compound, symmetry, theory, remark, result
Ti2NiAu, #99, LDA, -, cell volume V (Z = 1) 57.28 Å³
Na2PtAs2, #63, GGA-PBE, -, unit cell volume 461.2 Å³; number of atoms in the cell 20
Na2TlVO4, #121, r²SCAN, -, cell volume V 246.2 Å³; number of formula units Z 2
Ti5VC3, C2/m, r²SCAN, -, unit cell volume (Z = 4) 459.4 Å³; volume per atom 12.76 Å³
WTaSi4, #65, GGA-PBE, -, unit cell volume 170.1 Å³; number of formula units Z 2; volume per atom 14.17 Å³
Bi2CN2O2, #164, LDA, -, unit cell volume (Z = 1) 104.8 Å³
Ta2NbWC4, #99, r²SCAN, -, unit-cell volume 87.60 Å³; number of formula units Z 1
Ir2AuSi4, R-3m, r²SCAN, -, "volume of the unit cell (hexagonal axes, 21 atoms) 337.1 Å³"
PbSe2, Fd-3m, GGA-PBEsol, -, unit-cell volume 1292 Å³; number of atoms in the cell 48; volume per atom 26.93 Å³
Zr2NiP, #11, r²SCAN, -, volume of the conventional unit cell (Z = 2) 141.9 Å³; volume per atom 17.74 Å³
BaSiN2, #122, TPSS, -, volume of the conventional unit cell 231.9 Å³; number of formula units Z 4
SnSi5Ge6, #5, GFN1-xTB (tight binding), -, cell volume V (24 atoms) 569.8 Å³
Mg2SSe, #115, LDA, -, unit cell volume 96.41 Å³; number of formula units Z 1
Li2CoP2O7, #15, r2SCAN+U, -, unit cell volume 599.0 Å³; number of formula units Z 4
Mg4HgZn3Te8, #81, r2SCAN+rVV10, -, volume of the unit cell 503.8 Å³; number of atoms in the cell 16; volume per atom 31.49 Å³
ScOI, #14, HSE, -, unit-cell volume 297.6 Å³; number of formula units Z 4
alpha-SnS, #62, GGA-PBE, -, volume of the conventional unit cell (8 atoms) 205.3 Å³
ZrAuIn, #216, GGA-PBE, -, volume of the unit cell 275.6 Å³; number of formula units Z 4
Mg2SnGeP4, #82, GGA-PBEsol, -, unit cell volume 373.6 Å³; number of formula units Z 2
KNaHgTe2, I-4m2, vdW-DF3-opt1, -, unit-cell volume 321.0 Å³; number of formula units Z 2
AlSc3O6, #146, r2SCAN+rVV10, -, volume of the conventional unit cell (hexagonal axes) 321.6 Å³; number of atoms in the cell 30
MoCo, #166, GGA-PBE, not the ground state, unit-cell volume (hexagonal axes) 79.98 Å³; number of atoms in the cell 6
Fe3S4, #227, GGA-PBEsol, -, volume of the unit cell (56 atoms) 802.3 Å³
Pb2CdS3, #71, rVV10+SOC, -, cell volume V (Z = 2) 302.8 Å³